We ran DFT (PBEsol) on ScTi3 (P63/mmc, no. 194) and found that its volume of the conventional unit cell is 145.1 Å³ and its number of atoms in the cell is 8. We ran DFT (r2SCAN) on Ga5O8Zn (F-43m, no. 216) and found that its volume of the conventional unit cell is 593.6 Å³, its number of formula units Z is 4 and its volume per atom is 10.60 Å³. When Sc2NiRu5B2 (P4/mbm) is calculated with DFT (r2SCAN), the volume of the conventional unit cell (20 atoms) is 254.6 Å³. When AlIn3N4 (R3m, no. 160) is calculated with optB88-vdW, the volume of the conventional unit cell (hexagonal axes, 24 atoms) is 355.9 Å³ and the volume per atom is 14.83 Å³. We ran MS-PBEl on Au2Nb2Ta (I4/mmm, no. 139) and found that its volume of the conventional unit cell (Z = 2) is 173.9 Å³ and its volume per atom is 17.39 Å³. We ran MACE-MPA-0 (machine-learned potential) on CaCo2GaY (Imm2, no. 44) and found that its volume of the conventional unit cell (10 atoms) is 187.3 Å³. When BeMgP4Si2 (I-4, no. 82) is calculated with DFT (PBEsol), the volume of the conventional unit cell is 298.4 Å³ and the number of atoms in the cell is 16. We ran r2SCAN+rVV10 on Ca4S5Sn (I4/mmm, no. 139) and found that its volume of the conventional unit cell is 463.2 Å³ and its number of atoms in the cell is 20.